cubic NiCuTe [F-43m] by LDA => unit cell volume (12 atoms) 191.5 Å³, volume per atom 15.96 Å³
tetragonal TiPt$_{8}$ [I4/mmm] by GGA-PBEsol => unit cell volume 268.1 Å³, number of formula units Z 2
monoclinic WMo$_{5}$ [C2/m] by r²SCAN => unit-cell volume 188.2 Å³, number of formula units Z 2, volume per atom 15.68 Å³
tetragonal Ba$_{2}$MnSi$_{2}$O$_{7}$Cl [P4bm] by HSE06 => volume of the unit cell 393.1 Å³, number of atoms in the cell 26
rutile MgF$_{2}$ by PET-OMat-S+D3(BJ) (machine-learned potential) => cell volume (Z = 2) 66.66 Å³
Cu2S [Fm-3m] by r2SCAN+rVV10 => volume of the conventional unit cell 166.7 Å³, number of atoms in the cell 12
trigonal MoPt$_{2}$Au$_{2}$ [P-3m1] by EAM (force field) => volume of the conventional unit cell (5 atoms) 80.09 Å³
Ti2Al3 [Fmmm] by GGA-PBEsol => volume of the unit cell 317.0 Å³, number of formula units Z 4, volume per atom 15.85 Å³
SiGe [Amm2] by Tersoff (force field) => cell volume V 340.4 Å³, number of formula units Z 8
monoclinic Cu$_{2}$HgSiTeS$_{3}$ [Cm] by r²SCAN => volume of the unit cell (Z = 2) 340.3 Å³
monoclinic InGa$_{5}$P$_{6}$ [Cm] by r²SCAN => unit cell volume (24 atoms) 506.4 Å³
PdAu2Ga8 [C2/m] by r²SCAN => unit cell volume (Z = 2) 390.1 Å³
Cs4SSe [R-3m] by r²SCAN => unit cell volume (hexagonal axes) 860.7 Å³, number of formula units Z 3, volume per atom 47.82 Å³
tetragonal Sc$_{2}$TaMn$_{5}$B$_{2}$ [P4/mbm] by r²SCAN => unit-cell volume 260.8 Å³, number of formula units Z 2
monoclinic Na$_{2}$TaNbO$_{6}$ [C2] by MACE-MPA-0 (machine-learned potential) => unit cell volume 282.0 Å³, number of formula units Z 2, volume per atom 14.10 Å³
monoclinic RhTa$_{7}$Nb$_{7}$ReO$_{40}$ [Cm] by r2SCANh => unit-cell volume 1981 Å³, number of atoms in the cell 112
orthorhombic Ag$_{2}$HgSiS$_{4}$ [Pmn2$_{1}$] by MACE-MPA-0 (machine-learned potential) => unit-cell volume 370.9 Å³, number of atoms in the cell 16, volume per atom 23.18 Å³
tetragonal Ag$_{5}$CuBr$_{8}$ [I-4] by r2SCAN+U+rVV10 => cell volume V 715.7 Å³, number of atoms in the cell 28
rhombohedral Ge$_{3}$SiS$_{8}$ [R-3m] by PET-OMAD-S (machine-learned potential) => unit-cell volume (hexagonal axes) 659.3 Å³, number of formula units Z 3
hexagonal ZrCo$_{6}$Ge$_{6}$ [P6/mmm] by PET-OMat-S (machine-learned potential) => unit-cell volume 172.4 Å³, number of atoms in the cell 13
Al6P3AsSb2 [P3m1] by r²SCAN => volume of the conventional unit cell (12 atoms) 284.3 Å³
TiTe5 [Cmcm] by rev-vdW-DF2 => unit cell volume 756.0 Å³, number of formula units Z 4
Ag2Al2S3Te [C2] by GGA-PBEsol => unit cell volume 363.0 Å³, number of atoms in the cell 16
CaCu10Ag [Pmmm] by r²SCAN => cell volume V 168.4 Å³, number of atoms in the cell 12